Computed values

(UO2)2(C2O4)(OH)2·2H2O [P-1, No. 2] by r2SCAN+rVV10 → density of states effective mass for electrons 35 m₀, CB effective density of states at room temperature 5.3e+21 per cm³, splitting between the lowest and second-lowest conduction bands 0.00 eV, mh* 3.8 m₀, hole DOS mass mdh 5.1 m₀, effective density of states at the valence band edge at room temperature 2.9e+20 per cm³
Na3Ba2NpSe6 [C2/m, No. 12] by r2SCAN+rVV10 → density of states effective mass for electrons 4.3 m₀, CB effective density of states at room temperature 2.3e+20 per cm³, energy of the next same-spin conduction band above the lowest conduction band 0.00 eV, mh* 6.6 m₀, hole DOS mass mdh 6.4 m₀, effective density of states at the valence band edge at room temperature 4e+20 per cm³
Na2Cu(CO3)2·3H2O [P21/c] by r2SCAN+rVV10 → density of states effective mass for electrons 8.1 m₀, CB effective density of states at room temperature 5.7e+20 per cm³, energy of the next same-spin conduction band above the lowest conduction band 0.00 eV, separation between the spin-up and spin-down conduction band minima 2.61 eV, mh* 18 m₀, hole DOS mass mdh 14 m₀
scheelite-type lithium yttrium double molybdate [I-4, No. 82] by r2SCAN → density of states effective mass for electrons 4.0 m₀, CB effective density of states at room temperature 2e+20 per cm³, splitting between the lowest and second-lowest conduction bands 0.28 eV, mh* 3.2 m₀, hole DOS mass mdh 6.8 m₀, effective density of states at the valence band edge at room temperature 4.4e+20 per cm³
ZnSeO4 (zinc selenate) [I-4, No. 82] by r2SCAN → density of states effective mass for electrons 0.57 m₀, CB effective density of states at room temperature 1.1e+19 per cm³, splitting between the lowest and second-lowest conduction bands 4.13 eV, mh* 6.4 m₀, hole DOS mass mdh 17 m₀, effective density of states at the valence band edge at room temperature 1.7e+21 per cm³
V4Rh5As5 [I-4, No. 82] by r2SCAN → density of states effective mass for electrons 1.8 m₀, CB effective density of states at room temperature 6.3e+19 per cm³, splitting between the lowest and second-lowest conduction bands 0.29 eV, mh* 2.0 m₀, hole DOS mass mdh 4.9 m₀, effective density of states at the valence band edge at room temperature 2.8e+20 per cm³
C5H9N2O8Tm [C2221, No. 20] by r2SCAN+rVV10 → density of states effective mass for electrons 7.8 m₀, CB effective density of states at room temperature 5.5e+20 per cm³, splitting between the lowest and second-lowest conduction bands 0.01 eV, mh* 5.5 m₀, hole DOS mass mdh 6.5 m₀, effective density of states at the valence band edge at room temperature 4.2e+20 per cm³
LiPF [P-3m1] by r2SCAN+rVV10 → density of states effective mass for electrons 4.6 m₀, CB effective density of states at room temperature 2.5e+20 per cm³, splitting between the lowest and second-lowest conduction bands 1.46 eV, mh* 2.9 m₀, hole DOS mass mdh 15 m₀, effective density of states at the valence band edge at room temperature 1.4e+21 per cm³
Li2CeAlH8 [P-1, No. 2] by r2SCAN → density of states effective mass for electrons 13 m₀, CB effective density of states at room temperature 1.1e+21 per cm³, energy of the next same-spin conduction band above the lowest conduction band 0.00 eV, separation between the spin-up and spin-down conduction band minima 0.25 eV, hole DOS mass mdh 23 m₀, effective density of states at the valence band edge at room temperature 2.7e+21 per cm³
C13H10N4O4 [P-1, No. 2] by r2SCAN+rVV10 → density of states effective mass for electrons 4.4 m₀, CB effective density of states at room temperature 2.3e+20 per cm³, splitting between the lowest and second-lowest conduction bands 0.06 eV, mh* 5.6 m₀, hole DOS mass mdh 7.9 m₀, effective density of states at the valence band edge at room temperature 5.6e+20 per cm³
ZrGeF6 [Fm-3m, No. 225] by r2SCAN → density of states effective mass for electrons 4.6 m₀, CB effective density of states at room temperature 2.5e+20 per cm³, splitting between the lowest and second-lowest conduction bands 0.13 eV, mh* 0.75 m₀, hole DOS mass mdh 1.9 m₀, effective density of states at the valence band edge at room temperature 6.3e+19 per cm³
Li2Pb3Cl8 [C2/m, No. 12] by r2SCAN+rVV10 → density of states effective mass for electrons 1.7 m₀, CB effective density of states at room temperature 5.5e+19 per cm³, splitting between the lowest and second-lowest conduction bands 0.39 eV, mh* 1.7 m₀, hole DOS mass mdh 1.9 m₀, effective density of states at the valence band edge at room temperature 6.8e+19 per cm³
monoclinic tungsten(IV) oxide [P21/c, No. 14] by r2SCAN+U → density of states effective mass for electrons 3.2 m₀, CB effective density of states at room temperature 1.5e+20 per cm³, energy of the next same-spin conduction band above the lowest conduction band 0.50 eV, mh* 1.2 m₀, hole DOS mass mdh 2.2 m₀, effective density of states at the valence band edge at room temperature 8.5e+19 per cm³
In4AsP3 [Amm2, No. 38] by r2SCAN+rVV10 → density of states effective mass for electrons 0.062 m₀, CB effective density of states at room temperature 3.9e+17 per cm³, splitting between the lowest and second-lowest conduction bands 0.76 eV, mh* 0.45 m₀, hole DOS mass mdh 0.90 m₀, effective density of states at the valence band edge at room temperature 2.1e+19 per cm³
Cu3PuSe3 [R-3] by r2SCAN → density of states effective mass for electrons 15 m₀, CB effective density of states at room temperature 1.4e+21 per cm³, energy of the next same-spin conduction band above the lowest conduction band 0.01 eV, mh* 0.46 m₀, hole DOS mass mdh 0.68 m₀, effective density of states at the valence band edge at room temperature 1.4e+19 per cm³
LiBaClF2 [Cmcm] by r2SCAN → density of states effective mass for electrons 0.69 m₀, CB effective density of states at room temperature 1.4e+19 per cm³, splitting between the lowest and second-lowest conduction bands 0.28 eV, mh* 4.3 m₀, hole DOS mass mdh 10 m₀, effective density of states at the valence band edge at room temperature 8.5e+20 per cm³
RaAl2S4 [Cccm, No. 66] by r2SCAN+rVV10 → density of states effective mass for electrons 0.88 m₀, CB effective density of states at room temperature 2.1e+19 per cm³, splitting between the lowest and second-lowest conduction bands 0.09 eV, mh* 2.0 m₀, hole DOS mass mdh 3.0 m₀, effective density of states at the valence band edge at room temperature 1.3e+20 per cm³
NaInWF6 [P-31c] by r2SCAN+U → density of states effective mass for electrons 15 m₀, CB effective density of states at room temperature 1.4e+21 per cm³, energy of the next same-spin conduction band above the lowest conduction band 0.00 eV, separation between the spin-up and spin-down conduction band minima 0.92 eV, mh* 2.0 m₀, hole DOS mass mdh 1.9 m₀
Sr2CrBr6 [P21/c, No. 14] by r2SCAN+U+rVV10 → density of states effective mass for electrons 7.1 m₀, CB effective density of states at room temperature 4.7e+20 per cm³, energy of the next same-spin conduction band above the lowest conduction band 0.00 eV, separation between the spin-up and spin-down conduction band minima 1.88 eV, mh* 11 m₀, hole DOS mass mdh 5.6 m₀
K2TiTeO6 [R3] by r2SCAN → density of states effective mass for electrons 2.2 m₀, CB effective density of states at room temperature 8.4e+19 per cm³, splitting between the lowest and second-lowest conduction bands 1.37 eV, mh* 22 m₀, hole DOS mass mdh 29 m₀, effective density of states at the valence band edge at room temperature 4e+21 per cm³
SnV3O9 [Cc, No. 9] by r2SCAN+U → density of states effective mass for electrons 1.1 m₀, CB effective density of states at room temperature 2.7e+19 per cm³, energy of the next same-spin conduction band above the lowest conduction band 0.22 eV, separation between the spin-up and spin-down conduction band minima 0.30 eV, mh* 4.5 m₀, hole DOS mass mdh 4.7 m₀
FeAl2TeO8 [Cmmm, No. 65] by r2SCAN+U → density of states effective mass for electrons 7.7 m₀, CB effective density of states at room temperature 5.3e+20 per cm³, energy of the next same-spin conduction band above the lowest conduction band 0.01 eV, mh* 1.6 m₀, hole DOS mass mdh 1.5 m₀, effective density of states at the valence band edge at room temperature 4.8e+19 per cm³
NiGaBO4 [Cmcm, No. 63] by r2SCAN+U → density of states effective mass for electrons 0.41 m₀, CB effective density of states at room temperature 6.5e+18 per cm³, energy of the next same-spin conduction band above the lowest conduction band 0.47 eV, mh* 2.1 m₀, hole DOS mass mdh 2.1 m₀, effective density of states at the valence band edge at room temperature 7.4e+19 per cm³
KPmTe4 [P4/nbm, No. 125] by r2SCAN+rVV10 → density of states effective mass for electrons 2.5 m₀, CB effective density of states at room temperature 1e+20 per cm³, splitting between the lowest and second-lowest conduction bands 0.20 eV, mh* 0.39 m₀, hole DOS mass mdh 0.79 m₀, effective density of states at the valence band edge at room temperature 1.8e+19 per cm³
NaCu2PaCl8 [P-1] by r2SCAN+rVV10 → density of states effective mass for electrons 30 m₀, CB effective density of states at room temperature 4.1e+21 per cm³, splitting between the lowest and second-lowest conduction bands 0.21 eV, mh* 6.4 m₀, in-plane effective mass of holes 7.2 m₀, hole DOS mass mdh 9.5 m₀
CsMgPO4 [Pnma] by r2SCAN → density of states effective mass for electrons 0.46 m₀, CB effective density of states at room temperature 7.8e+18 per cm³, splitting between the lowest and second-lowest conduction bands 1.06 eV, mh* 3.0 m₀, hole DOS mass mdh 6.4 m₀, effective density of states at the valence band edge at room temperature 4e+20 per cm³
CsLiMnCl6 [P312, No. 149] by r2SCAN+U+rVV10 → density of states effective mass for electrons 7.5 m₀, CB effective density of states at room temperature 5.2e+20 per cm³, energy of the next same-spin conduction band above the lowest conduction band 0.02 eV, separation between the spin-up and spin-down conduction band minima 1.75 eV, mh* 6.9 m₀, hole DOS mass mdh 11 m₀
Cs6RaCl8 [Fm-3m, No. 225] by r2SCAN+rVV10 → density of states effective mass for electrons 0.45 m₀, CB effective density of states at room temperature 7.5e+18 per cm³, splitting between the lowest and second-lowest conduction bands 0.49 eV, mh* 2.7 m₀, hole DOS mass mdh 14 m₀, effective density of states at the valence band edge at room temperature 1.3e+21 per cm³
TlAgTiBr6 [P312] by r2SCAN+rVV10 → density of states effective mass for electrons 5.1 m₀, CB effective density of states at room temperature 2.9e+20 per cm³, splitting between the lowest and second-lowest conduction bands 0.05 eV, mh* 1.1 m₀, hole DOS mass mdh 1.6 m₀, effective density of states at the valence band edge at room temperature 5.3e+19 per cm³
Na2InAlTe4 [I-4, No. 82] by r2SCAN+rVV10 → density of states effective mass for electrons 0.29 m₀, CB effective density of states at room temperature 3.9e+18 per cm³, splitting between the lowest and second-lowest conduction bands 0.72 eV, mh* 0.67 m₀, hole DOS mass mdh 0.67 m₀, effective density of states at the valence band edge at room temperature 1.4e+19 per cm³
K3BeCl5 [I4/mcm, No. 140] by r2SCAN+rVV10 → density of states effective mass for electrons 0.42 m₀, CB effective density of states at room temperature 6.9e+18 per cm³, splitting between the lowest and second-lowest conduction bands 1.47 eV, mh* 2.8 m₀, hole DOS mass mdh 2.7 m₀, effective density of states at the valence band edge at room temperature 1.1e+20 per cm³
Cs4PbCd3Cl12 [Im-3m, No. 229] by r2SCAN+rVV10 → density of states effective mass for electrons 2.9 m₀, CB effective density of states at room temperature 1.2e+20 per cm³, splitting between the lowest and second-lowest conduction bands 0.58 eV, mh* 0.59 m₀, hole DOS mass mdh 0.58 m₀, effective density of states at the valence band edge at room temperature 1.1e+19 per cm³